Calculated properties

Task: estimate the HSE06+BSE result for a two-dimensional structure of Ag2CdP2S6 [C2/c] (1 layer).
Answer: electron–hole binding energy of the lowest direct excitonic state 0.673 eV

Q: What does DFT (PBEsol) give for Hf2V3Si [P63/mmc]?
A: The net magnetization is 0.00 Bohr magnetons per atom.

Q: What does r²SCAN+rVV10 give for Sn2SbO6 [P-1] (no spin)?
A: The volumetric mass density is 6.85 g/cm^3 and the cohesive energy per atom is 4.78 eV/atom.

Q: What does DFT (r2SCAN) give for LuTiO3Br [C2/m]?
A: The conduction-band effective mass is 7.00 m_e.

Task: estimate the DFT (r2SCAN) result for Ta4RhSi [P4/mcc].
Answer: ratio of absorption cross-section to particle volume for a small sphere suspended in water at wavelengths of 400 to 700 nm 11 μm²/μm³ and ratio of absorption cross-section to particle volume for a small sphere suspended in water at wavelengths of 700 to 1350 nm 4.3 μm²/μm³

Task: estimate the DFT (r2SCAN) result for Hf4IrGa3 [Pmm2].
Answer: average Bader charge of Hf 1.50 e, average Bader charge of Ir -2.19 e and average Bader charge of Ga -1.26 e

Q: What does DFT (r2SCAN) give for Dy2CdGe4O12 [P-1]?
A: The electron DOS mass mde is 0.40 m_e, the NC (300 K) is 6.4e+18 cm^-3, the energy separation between the two lowest conduction bands is 2.47 eV, the hole eff. mass is 3.3 m_e, the valence band DOS mass is 5.7 m_e and the 300 K effective density of valence-band states NV is 3.4e+20 cm^-3.

Task: estimate the r²SCAN+rVV10 result for the tetragonal Sn(100)/tetragonal NbTe4(100) interface.
Answer: work per unit area to separate the interface into two free surfaces 0.604 J/m^2, shortest nearest-neighbor distance across the interface 3.01 Å and ΔΦ (Sn relative to NbTe4) -0.922 eV

Q: What does r²SCAN+rVV10 give for C7H16N2O [P21212]?
A: The calculated electronic band gap is 5.23 eV.

Task: estimate the DFT (r2SCAN) result for MgZrSb [I4/mmm].
Answer: mean atomic volume 23.5 Å³/atom

Experimentally, WO3 (P21/c) has an electronic permittivity of 5 (300 K), a refractive index of 2.5 (single crystal, 298 K, mean of principal indices, modified Chaulnes method) and a size of the birefringence of 0.42 (single crystal, 298 K, maximum birefringence, modified Chaulnes method).
Task: estimate the DFT (r2SCAN) result for delta-WO3.
Answer: optical dielectric constant 5.30, ε0 − ε∞ 32.9, optical index n 2.30, optical anisotropy Δn 0.274, R (below Eg) 0.156 and clamped-ion polarisability 7.53 Å³ per formula unit

Task: estimate the DFT (r2SCAN) result for Ca2IrB10 [Pbam].
Answer: 11 component of the elastic stiffness tensor in Voigt notation 320 GPa, 12 component of the elastic stiffness tensor in Voigt notation 143 GPa, 13 component of the elastic stiffness tensor in Voigt notation 61.9 GPa, 22 component of the elastic stiffness tensor in Voigt notation 337 GPa, 23 component of the elastic stiffness tensor in Voigt notation 49.1 GPa and 33 component of the elastic stiffness tensor in Voigt notation 392 GPa

Task: estimate the r²SCAN+rVV10 result for amorphous In2O3-SnO2-GeO2-ZnO (molar ratio 25:36.2:23.8:15) (remark: a learned potential made the glass).
Answer: Born effective charge averaged over Ge atoms 3.43 e, Born effective charge averaged over In atoms 3.33 e, Born effective charge averaged over O atoms -2.03 e, Born effective charge averaged over Sn atoms 4.04 e and Born effective charge averaged over Zn atoms 2.22 e

Q: What does an optimally tuned hybrid with spin-orbit coupling give for V2As4O15 [P21]?
A: The calculated electronic band gap is 4.96 eV.

Task: estimate the DFT (r2SCAN) result for Sr4Cu2Zn3 [C2/m].
Answer: ε2^inter(3 eV) 4.5 and ε2^inter(5 eV) 3.0

Q: What does r²SCAN+rVV10 give for GaC5NH5I3 [P-1]?
A: The formation energy from the elements is -0.20 eV/atom.